Calculated properties

monoclinic MnBiO3 (C2/c) was studied in r2SCAN+U, where its unit-cell volume equals 499.6 Å³ and its number of atoms in the cell equals 40.
NbHf2Te6 (C2/m) was studied in rev-vdW-DF2, where its unit-cell volume equals 528.3 Å³ and its number of formula units Z equals 2.
Within r2SCAN+rVV10, BiIn (P4/nmm) is found to have a unit-cell volume of 122.0 Å³, a number of atoms in the cell of 4 and a volume per atom of 30.49 Å³.
MnNi3Y2Ge4 (P-4m2) was studied in DFT-r2SCAN (remark: doubtful), where its unit-cell volume equals 162.9 Å³ and its number of formula units Z equals 1.
In8Sc7CaTe16 (C2/m) was studied in DFT-r2SCAN, where its unit-cell volume (64 atoms) equals 1980 Å³.
Bi2SbTe2S (P-3m1) was studied in r2SCAN+rVV10, where its unit-cell volume (Z = 2) equals 382.4 Å³.
In2CdGeN4 (Pmn21) was studied in DFT-r2SCAN, where its unit-cell volume equals 229.8 Å³ and its number of formula units Z equals 2.
Within r2SCAN+D3, Mo2FeRbO8 (P-3m1) (remark: D3 may have made this false) is found to have a unit-cell volume of 216.4 Å³ and a number of formula units Z of 1.